{"formula": "CaPbNb2O6", "sg": "P4/mmm, No. 123", "xc": "PET-OMat-S (machine-learned potential)", "unit cell volume [Å³]": 135.8, "number of atoms in the cell": 10}
{"formula": "Sc6ZrGe", "sg": "P-6m2, No. 187", "xc": "r2SCAN", "volume of the conventional unit cell [Å³]": 181.7, "number of atoms in the cell": 8, "volume per atom [Å³]": 22.71}
{"formula": "BeZnSe2", "sg": "P3m1, No. 156", "xc": "optB88-vdW", "unit cell volume [Å³]": 81.89, "number of atoms in the cell": 4, "volume per atom [Å³]": 20.47}
{"formula": "Tl4Nb2S11", "sg": "P-1", "xc": "RPBE", "remark": "it relaxed far from the starting structure", "unit-cell volume (34 atoms) [Å³]": 1187}
{"formula": "K2IClF2", "sg": "I4mm, No. 107", "xc": "r2SCAN", "volume of the conventional unit cell [Å³]": 302.7, "number of formula units Z": 2, "volume per atom [Å³]": 25.22}
{"formula": "Ga2Al3P4As", "sg": "Imm2, No. 44", "xc": "LDA", "unit cell volume (20 atoms) [Å³]": 406.6}
{"formula": "U9C3P2S4", "sg": "P-3m1", "xc": "r2SCAN", "unit cell volume [Å³]": 361.3, "number of atoms in the cell": 18, "volume per atom [Å³]": 20.07}
{"formula": "Ru12AlSi3", "sg": "P4/mmm, No. 123", "xc": "PBEsol", "unit cell volume (16 atoms) [Å³]": 211.8}